Calculations on the B_Ge-v_Ge complex in diamond-cubic germanium in #227 with r2SCAN yield a binding energy (positive if they attract) (B_Ge(-1) + v_Ge(0) → B_Ge–v_Ge(-1)) of -0.18 eV, a binding energy (positive if they attract) (B_Ge(-1) + v_Ge(-1) → B_Ge–v_Ge(-2)) of -0.33 eV and a binding energy (positive if they attract) (B_Ge(-1) + v_Ge(-2) → B_Ge–v_Ge(-3)) of -0.57 eV. Calculations on the v_Ge-v_O complex in tetragonal germanium oxide with r2SCAN (remark: v_Ge–v_O(+2) can rearrange into a lower defect; the host may rearrange around v_Ge–v_O(+2); a lower state of v_Ge–v_O(+2) may be missing; v_Ge–v_O can rearrange into a lower defect; v_Ge(0) can rearrange into a lower defect; the host may rearrange around v_Ge(0); v_Ge can rearrange into a lower defect) yield a binding energy (positive if they attract) (v_Ge(0) + v_O(+2) → v_Ge–v_O(+2)) of 2.10 eV. Calculations on the Si_Hf-Ta_Hf complex in hafnium dioxide (HfO2) in #29 with PBE0 (remark: some electrons of Si_Hf–Ta_Hf(-4) may be the host's own; the host may rearrange around Si_Hf–Ta_Hf(-4)) yield a binding energy (positive if they attract) (Si_Hf(-2) + Ta_Hf(-2) → Si_Hf–Ta_Hf(-4)) of -0.06 eV. With HSE06, we obtain for the C_Al-v_O complex in alpha-aluminium oxide in #167 (remark: C_Al–v_O(-4) can rearrange into a lower defect; C_Al–v_O(-4) may not be converged; C_Al–v_O can rearrange into a lower defect; the host may rearrange around C_Al–v_O(-4); the host may rearrange around C_Al(-3)) a binding energy (positive if they attract) (C_Al(-3) + v_O(-1) → C_Al–v_O(-4)) of 2.18 eV.